Simulation summary

tetragonal Bi₄Y₅As (I4/mmm) was studied in r2SCAN+rVV10, where its field gradient Vzz (As) equals -5.39 ×10²¹ V/m², its field gradient's asymmetry (As) equals 0.00, its quadrupole coupling size (As) equals 40.6 MHz and its highest NQR line (As) equals 20.3 MHz.
Within r2SCAN+U, ordered scheelite-type Mo₂FeBi₃O₁₂ is found to have a field gradient Vzz (Fe) of 5.56 ×10²¹ V/m², a field gradient's asymmetry (Fe) of 0.58, a field gradient Vzz (Mo) of 6.21 ×10²¹ V/m², a field gradient's asymmetry (Mo) of 0.28, a quadrupole coupling size (Mo) of 3.30 MHz and a highest NQR line (Mo) of 0.976 MHz.
monoclinic NpBiLi₂Te₄ (P2/m) was studied in r2SCAN+rVV10, where its field gradient Vzz (Bi) equals 8.65 ×10²¹ V/m², its field gradient's asymmetry (Bi) equals 0.29, its quadrupole coupling size (Bi) equals 88.3 MHz and its highest NQR line (Bi) equals 14.6 MHz.
triclinic Ag₂BaGeSeS₃ (P1) was studied in r2SCAN+rVV10, where its field gradient Vzz (Ba) equals -3.34 ×10²¹ V/m², its field gradient's asymmetry (Ba) equals 0.37, its quadrupole coupling size (Ba) equals 19.1 MHz, its highest NQR line (Ba) equals 9.74 MHz, its field gradient Vzz (Ge) equals 1.54 ×10²¹ V/m² and its field gradient's asymmetry (Ge) equals 0.75.
Within r2SCAN+rVV10, monoclinic La₆Sb₂Te₃Se (C2/m) is found to have a field gradient Vzz (Sb) of 1.26 ×10²¹ V/m², a field gradient's asymmetry (Sb) of 0.64, a quadrupole coupling size (Sb) of 16.5 MHz, a highest NQR line (Sb) of 4.63 MHz, a field gradient Vzz (Se) of -1.84 ×10²¹ V/m² and a field gradient's asymmetry (Se) of 0.01.
hexagonal NbSnTe₂ (P6̄m2) was studied in r2SCAN+rVV10, where its field gradient Vzz (Te) equals 2.38 ×10²¹ V/m² and its field gradient's asymmetry (Te) equals 0.00.
Within r²SCAN, tetragonal FeUGeN (P4/nmm) is found to have a field gradient Vzz (Fe) of 2.92 ×10²¹ V/m², a field gradient's asymmetry (Fe) of 0.00, a field gradient Vzz (Ge) of 1.64 ×10²¹ V/m², a field gradient's asymmetry (Ge) of 0.00, a quadrupole coupling size (Ge) of 7.79 MHz and a highest NQR line (Ge) of 1.30 MHz.
hexagonal AlTiSc (P6₃/mmc) was studied in r²SCAN, where its field gradient Vzz (Sc) equals 0.95 ×10²¹ V/m², its field gradient's asymmetry (Sc) equals 0.00, its quadrupole coupling size (Sc) equals 5.05 MHz, its highest NQR line (Sc) equals 1.08 MHz, its field gradient Vzz (Ti) equals 3.11 ×10²¹ V/m² and its field gradient's asymmetry (Ti) equals 0.00.
tetragonal Sc₃MgS₄ (I4/mmm) was studied in r²SCAN, where its field gradient Vzz (Mg) equals -0.49 ×10²¹ V/m², its field gradient's asymmetry (Mg) equals 0.00, its quadrupole coupling size (Mg) equals 2.38 MHz and its highest NQR line (Mg) equals 0.714 MHz.
monoclinic MnMg₄Se₅ (C2/m) was studied in r²SCAN, where its field gradient Vzz (Mn) equals 0.041 ×10²¹ V/m², its field gradient's asymmetry (Mn) equals 0.58, its quadrupole coupling size (Mn) equals 0.331 MHz and its highest NQR line (Mn) equals 0.094 MHz.
Within r²SCAN, Y3Sc3Ni (C2/m) is found to have a field gradient Vzz (Ni) of 6.90 ×10²¹ V/m², a field gradient's asymmetry (Ni) of 0.14, a quadrupole coupling size (Ni) of 27.0 MHz and a highest NQR line (Ni) of 13.6 MHz.
Within r²SCAN, tetragonal GaAgTi₂ (P4/mmm) is found to have a field gradient Vzz (Ti) of 1.69 ×10²¹ V/m², a field gradient's asymmetry (Ti) of 0.15, a quadrupole coupling size (Ti) of 10.1 MHz, a highest NQR line (Ti) of 2.16 MHz, a field gradient Vzz (Ag) of -5.32 ×10²¹ V/m² and a field gradient's asymmetry (Ag) of 0.05.